{"formula": "In2GaAlP4", "sg": "I-4", "xc": "HSE06", "calculated energy gap [eV]": 2.30, "experimental value": "Al0.25Ga0.25In0.5P (alloy, F-43m): band gap = 2.25 eV (disordered alloy, at direct-indirect crossover composition)"}
{"formula": "Ca8Al2Ge", "sg": "Immm", "xc": "r2SCAN", "calculated energy gap [eV]": 0.00}
{"formula": "SnS2", "sg": "R-3m", "xc": "HSE06", "calculated energy gap [eV]": 1.98, "experimental value": "SnS2 (phase not stated): band gap = 2.18 eV (bulk)"}
{"formula": "Cs2La2HfS6", "sg": "C2/m", "xc": "HSE06", "calculated energy gap [eV]": 3.21}